Task: estimate the r²SCAN result for Ti4InSb (space group C2/m).
Answer: mean Bader atomic volume of titanium 14.6 Å^3, mean Bader atomic volume of indium 24.4 Å^3 and mean Bader atomic volume of antimony 27.4 Å^3

Task: estimate the r²SCAN result for Hf2Pd2Ga3 (space group C2/m).
Answer: mean Bader atomic volume of hafnium 14.9 Å^3, mean Bader atomic volume of palladium 19.3 Å^3 and mean Bader atomic volume of gallium 16.1 Å^3

Task: estimate the r²SCAN result for copper indium hafnium sulfide (CuInHfS3) (space group No. 11).
Answer: mean Bader atomic volume of copper 12.1 Å^3, mean Bader atomic volume of indium 27.9 Å^3, mean Bader atomic volume of hafnium 12.2 Å^3 and mean Bader atomic volume of sulfur 26.3 Å^3

Task: estimate the r²SCAN result for Li2Ba3PaO6 (space group P-3m1).
Answer: mean Bader atomic volume of lithium 3.8 Å^3, mean Bader atomic volume of barium 32.4 Å^3, mean Bader atomic volume of protactinium 14.8 Å^3 and mean Bader atomic volume of oxygen 17.8 Å^3

Task: estimate the r²SCAN result for AuZn3 (space group Pmmn).
Answer: mean Bader atomic volume of gold 20.9 Å^3 and mean Bader atomic volume of zinc 12.8 Å^3

Task: estimate the r²SCAN result for rubidium nickel hydride (RbNiH3) (space group No. 194).
Answer: mean Bader atomic volume of rubidium 28.5 Å^3, mean Bader atomic volume of nickel 12.8 Å^3 and mean Bader atomic volume of hydrogen 9.3 Å^3

Q: What does r²SCAN give for Mo2CrB2 (space group Immm)?
A: The mean Bader atomic volume of molybdenum is 12.9 Å^3, the mean Bader atomic volume of chromium is 9.4 Å^3 and the mean Bader atomic volume of boron is 8.7 Å^3.

Task: estimate the r²SCAN+U+rVV10 result for cesium manganese rhodium chloride (CsMnRhCl6) (space group No. 149).
Answer: mean Bader atomic volume of cesium 38.5 Å^3, mean Bader atomic volume of manganese 11.3 Å^3, mean Bader atomic volume of rhodium 13.2 Å^3 and mean Bader atomic volume of chlorine 29.4 Å^3

Q: What does r²SCAN give for the Mg-Hf-Cu-In compound MgHfCuIn (space group No. 99)?
A: The mean Bader atomic volume of magnesium is 6.6 Å^3, the mean Bader atomic volume of hafnium is 16.9 Å^3, the mean Bader atomic volume of copper is 22.7 Å^3 and the mean Bader atomic volume of indium is 29.1 Å^3.

Task: estimate the r²SCAN+rVV10 result for FrSbCl6 (space group No. 15).
Answer: mean Bader atomic volume of francium 40.5 Å^3, mean Bader atomic volume of antimony 12.2 Å^3 and mean Bader atomic volume of chlorine 30.9 Å^3

Q: What does r²SCAN give for Zr2Co3Ge4 (space group Cmce)?
A: The mean Bader atomic volume of zirconium is 13.8 Å^3, the mean Bader atomic volume of cobalt is 12.7 Å^3 and the mean Bader atomic volume of germanium is 16.2 Å^3.

Task: estimate the r²SCAN result for the Mg-Hf-In compound MgHf2In5 (space group No. 55).
Answer: mean Bader atomic volume of magnesium 6.5 Å^3, mean Bader atomic volume of hafnium 19.1 Å^3 and mean Bader atomic volume of indium 25.6 Å^3